Calculated properties

Formula, Space group, Theory, Lightness (L*), CIELAB red-green coordinate a*, Yellowness (b*), Chroma C*
Sc2ZrIr, "Cmcm, #63", r2SCAN, 78, -3, 6, 7
ScPtCuSn, F-43m, r2SCAN, 80, 3, 16, 16
Mg7Cu, "P-6m2, #187", r2SCAN, 96, 0.00, 0.00, 0.00
PdInBi, "Cmcm, #63", r²SCAN+rVV10, 84, -1, 2, 2
YHf2Rh2, I4/mmm, r2SCAN, 76, 0.00, 6, 6
MgPd2Ga, "Cmcm, #63", r2SCAN, 79, 9, 21, 23
YCu3Si2, C2/m, r2SCAN, 72, 1, 1, 2
Ir3ZnAl2, "P4/mmm, #123", r2SCAN, 72, -1, 2, 2
CeB2C2, "P4/mbm, #127", r2SCAN, 61, 2, 2, 3
Ni5Zn2As, I4/mmm, r2SCAN, 81, 1, 12, 12
Ti2IrPd, Fm-3m, r2SCAN, 68, 4, -3, 5
LuZn12, I4/mmm, r2SCAN, 85, -2, -5, 5
Ba3Zn2Sb4, "C2/m, #12", r²SCAN+rVV10, 72, -1, 0.00, 1
Zr5Sn, P-62m, r2SCAN, 81, 2, 3, 3
Ta4NbGeB2, I4/mcm, r2SCAN, 76, 2, 2, 3
Sc4Cu2AgGa, "R-3m, #166", r2SCAN, 70, 4, 0.00, 4
LiYCuIn, "F-43m, #216", r2SCAN, 72, -1, 0.00, 1
Hf3TiIn, "Cmcm, #63", r2SCAN, 79, 1, 4, 4
Mn2Sn, "P63/mmc, #194", r2SCAN, 77, 3, 5, 6
Zr8C3ON4, R-3m, r2SCAN, 81, 2, 48, 48
DySe2, "P4/nmm, #129", r2SCAN, 63, 17, 23, 29
Sr2Al2Ge2P, "C2/m, #12", r2SCAN, 70, 2, -4, 5
ZrTi2Ni2, P4/mbm, r2SCAN, 79, 2, 2, 3
TiNbC2, R-3m, r2SCAN, 66, 1, -10, 10